crystal & symmetry & functional & result \\
\hline
CoNiSb & Cmcm & r²SCAN & unit cell volume 169.3 Å³; number of formula units Z 4 \\
YZr2P3 & Immm & r²SCAN & unit cell volume 236.9 Å³; number of formula units Z 2 \\
HfRuB2 & Pnma & r²SCAN & volume of the unit cell (Z = 4) 179.8 Å³; volume per atom 11.24 Å³ \\
PbNb2O6 & Pmma & r²SCAN & volume of the conventional unit cell 257.1 Å³; number of formula units Z 2 \\
HfNb3N4 & Pm-3m & GGA-PBEsol & unit cell volume (8 atoms) 85.57 Å³; volume per atom 10.70 Å³ \\
Nb4W5 & I4/mmm & r²SCAN & unit-cell volume (Z = 2) 300.1 Å³ \\
CoSn4 & Ccce & r²SCAN & volume of the conventional unit cell (20 atoms) 445.0 Å³ \\
ScZrW3C5 & Pmn21 & r²SCAN & unit-cell volume 221.0 Å³; number of formula units Z 2; volume per atom 11.05 Å³ \\
HgZn4Te5 & R3m & r2SCAN+D4 & unit cell volume (hexagonal axes) 884.7 Å³; number of formula units Z 3 \\
zircon-type SmCrO4 & - & r2SCAN+U & cell volume V 333.1 Å³; number of atoms in the cell 24 \\
As3AlN4 & R3m & MACE-MPA-0 (machine-learned potential) & volume of the conventional unit cell (hexagonal axes) 411.6 Å³; number of atoms in the cell 24 \\
RbSbSe2 & C2/c & r2SCANh & volume of the conventional unit cell (Z = 4) 589.9 Å³; volume per atom 36.87 Å³ \\
CdSiAs2 & Pna21 & HSEsol & conventional cell volume (16 atoms) 374.4 Å³ \\
La3CuAl3Ge2 & P-62m & HISS+SOC & conventional cell volume (Z = 1) 203.1 Å³; volume per atom 22.57 Å³ \\
Si4Ge3Sn & Pmm2 & GFN1-xTB (tight binding) & unit cell volume 191.8 Å³; number of formula units Z 1 \\
Sc2InAl3N6 & P3m1 & r²SCAN & unit cell volume (Z = 1) 120.4 Å³; volume per atom 10.03 Å³ \\